Computed values

AFQMC on cohesion (with the RPA's size correction) gives barium sulfate (I41/amd, tetragonal) an AFQMC cohesive energy of 5.08 eV atom⁻¹ and a fraction of the cohesive energy due to electron correlation of 40.9 %. Measurements on BaSO4 (Pnma) find a cohesive energy of 2929 kJ/mol (298.15 K, enthalpy of atomisation at 298 K).
r2SCAN + spin-orbit coupling predicts that electrons in HgAsP (P3m1, trigonal) (remark: The undoped crystal's own electrons and holes change the coefficient by 10 μV/K or more up to 10¹⁸ per cm³ at 600 K and up to 10¹⁹ at 900 K, and the second set's often at heavier doping and lower temperature too. Those values hang on the gap, and on giving electrons and holes the same relaxation time. r2SCAN usually makes a gap too narrow. HSE06 gives these bands a gap of 0.61 eV) has a highest power factor normalised by the relaxation time at room temperature with a Seebeck coefficient of magnitude no less than 100 microvolts per K of 14 ×10¹⁰ W/(m K² s) and a highest power factor normalised by the relaxation time at 600 K with a Seebeck coefficient of magnitude no less than 100 microvolts per K of 59 ×10¹⁰ W/(m K² s).
PBEsol predicts that a Ga substitutional on Mg (site 2 of 2) in magnesium orthovanadate (Cmce, orthorhombic) (1 in 6) has a theoretical maximum gap around the Fermi energy of 3.129 eV and a theoretical E_LUMO − E_HOMO of 0.000 eV. Experiment gives undoped Mg3V2O8 (Cmce) an optical gap of 3.85 eV (fundamental absorption boundary, optical absorption).
PET-OMat-S (machine-learned potential) gives TiRu2In (Fm-3m, cubic) a wavenumber of the lowest-lying optical phonon at the Brillouin zone centre (negative if imaginary) of 162.4 1/cm.